Simulation summary

Calculations on N on O's site in Y2MoO3(SeO3)3 [P-1] (site 2i at 0.08 0.6 0.38, in the growth that favours it most) with r2SCAN with HSE06 band edges yield a formation energy with Fermi level in mid gap of 4.12 eV.
Calculations on rhombohedral KBi(SO4)2 [R32, no. 155] with r2SCAN meta-GGA yield a computed band gap of 4.92 eV.
With r2SCAN meta-GGA, we obtain for cubic Na3Ga3Te2O12 [Ia-3d, no. 230] a mean Bader basin volume (Na) of 7.8 Å³, a mean Bader basin volume (Ga) of 8.8 Å³, a mean Bader basin volume (Te) of 8.3 Å³ and a mean Bader basin volume (O) of 14.2 Å³.
Calculations on GaCrRhO6 [P42nm] with r2SCAN meta-GGA yield a computed whole band gap of the insulating spin of 1.77 eV.
With r2SCAN meta-GGA, we obtain for triclinic Rh13Al2 [P-1, no. 2] a shear modulus of 132 GPa and a Young's modulus of 337 GPa.
Calculations on the (10-11) trigonal In34WN36 surface [P3, no. 143] with r2SCAN meta-GGA (remark: may be polar) yield a surface energy of 1.74 J/m2.
With r2SCAN+rVV10, we obtain for the (100) orthorhombic Sr5Sn2P6 surface [Pbam, no. 55] a surface ionization energy of 2.96 eV.
Calculations on CaCuO2 [P4/mmm] with r2SCAN+U yield a largest atomic moment of 0.55 μB and a magnetisation of 0.00 T. Experiment gives it an ordered moment of 0.51 μB (for Cu).
Calculations on interstitial Mg in antifluorite Mg2Sn [Fm-3m] with r2SCAN with HSE06 band edges (remark: further charges may be stable) yield a transition level above valence band (+2/+1) of 0.17 eV, a transition level below conduction band (+2/+1) of 0.03 eV, a transition level above valence band (+1/0) of 0.19 eV and a transition level below conduction band (+1/0) of 0.01 eV.
Calculations on two-layer pseudowollastonite (monocalcium silicate) [C2/c, no. 15] (-1.2% axial strain in the [001] direction) with r2SCAN meta-GGA yield a computed smallest direct gap of 5.516 eV.
With DFT (PBEsol), we obtain for orthorhombic InS (indium(II) sulfide) [Pnnm, no. 58] (remark: doubtful: it relaxed to a cell whose proportions differ from the given one's by over 8%) a median energy of the optical transitions of 3.754 eV.
Calculations on TlCuO2 [P63/mmc] (+3% biaxial strain in the (0001) plane, other dimensions held) with r2SCAN meta-GGA (remark: doubtful: the average over energy may be far from the value at the Fermi level itself, and can even change the other way) yield a density of states within about 0.2 eV of the Fermi level of 0.678 states/eV per atom.
Calculations on orthorhombic La3Ge3Si2 [Cmcm, no. 63] with r2SCAN meta-GGA yield an interband ε2 (0.5 eV) of 76, an interband ε2 (0.75 eV) of 55, an interband ε2 (1 eV) of 36, an interband ε2 (1.25 eV) of 32, an interband ε2 (1.5 eV) of 27 and an interband ε2 (2 eV) of 16.
Calculations on monoclinic C9H13NO2S [P2_1, no. 4] with r2SCAN+rVV10 yield a hole mass (at 3° from a) of 10 m_e, a hole mass (along b) of 11 m_e and a hole mass (at 3° from the normal to the ab plane) of 34 m_e.
Calculations on rhombohedral Li4NdTm3Se8 [R-3m, no. 166] with r2SCAN meta-GGA yield an energy of formation of -1.94 eV/atom.
With r2SCAN meta-GGA, we obtain for orthorhombic CsScF4 [Cmcm, no. 63] a mean electron mass of 2.00 m_e.